Q: What does r2SCAN give for kyanite-type Al2GeO5 (space group P-1) (at 300 K)?
A: The lattice thermal conductivity κ_L of an individual 100 nm crystallite along the a axis is 11 W m-1 K-1, the intragrain lattice thermal conductivity along b for a grain size of 100 nm is 8.7 W m-1 K-1 and the phonon thermal conductivity in the c direction inside one 100 nm grain is 10 W m-1 K-1.

Q: What does r²SCAN+rVV10 give for ZnIn2Te3S (space group P1) (for T = 300 K)?
A: The lattice thermal conductivity κ_L of an individual 100 nm crystallite along the a axis is 2.2 W m-1 K-1, the intragrain lattice thermal conductivity along b for a grain size of 100 nm is 2.4 W m-1 K-1 and the phonon thermal conductivity in the c direction inside one 100 nm grain is 2.4 W m-1 K-1.

Q: What does r2SCAN give for SrAg6O4 (space group Pnna) (for T = 300 K)?
A: The lattice thermal conductivity κ_L of an individual 100 nm crystallite along the a axis is 0.56 W m-1 K-1, the intragrain lattice thermal conductivity along b for a grain size of 100 nm is 0.63 W m-1 K-1 and the phonon thermal conductivity in the c direction inside one 100 nm grain is 0.66 W m-1 K-1.

Task: estimate the r2SCAN result for Cu2O3 (space group Fdd2) (for T = 300 K).
Answer: lattice thermal conductivity κ_L of an individual 100 nm crystallite along the a axis 20 W m-1 K-1, intragrain lattice thermal conductivity along b for a grain size of 100 nm 13 W m-1 K-1 and phonon thermal conductivity in the c direction inside one 100 nm grain 8.5 W m-1 K-1

Task: estimate the r2SCAN result for Ho3CuSiS7 (space group P63) (for T = 600 K).
Answer: lattice thermal conductivity κ_L of an individual 100 nm crystallite along the a axis 0.84 W m-1 K-1, intragrain lattice thermal conductivity along b for a grain size of 100 nm 0.84 W m-1 K-1 and phonon thermal conductivity in the c direction inside one 100 nm grain 1.0 W m-1 K-1

Task: estimate the r2SCAN result for SnGeO3 (space group C2/c) (for T = 300 K).
Answer: lattice thermal conductivity κ_L of an individual 100 nm crystallite along the a axis 2.5 W m-1 K-1, intragrain lattice thermal conductivity along b for a grain size of 100 nm 1.5 W m-1 K-1 and phonon thermal conductivity in the c direction inside one 100 nm grain 2.8 W m-1 K-1

Task: estimate the r2SCAN result for BaNd2PtO5 (space group P4/mbm) (for T = 300 K).
Answer: lattice thermal conductivity κ_L of an individual 100 nm crystallite along the a axis 2.3 W m-1 K-1, intragrain lattice thermal conductivity along b for a grain size of 100 nm 2.3 W m-1 K-1 and phonon thermal conductivity in the c direction inside one 100 nm grain 2.7 W m-1 K-1

Q: What does r²SCAN+rVV10 give for AuAlSe2 (space group P42/m) (for T = 600 K)?
A: The lattice thermal conductivity κ_L of an individual 100 nm crystallite along the a axis is 0.61 W m-1 K-1, the intragrain lattice thermal conductivity along b for a grain size of 100 nm is 0.61 W m-1 K-1 and the phonon thermal conductivity in the c direction inside one 100 nm grain is 1.7 W m-1 K-1.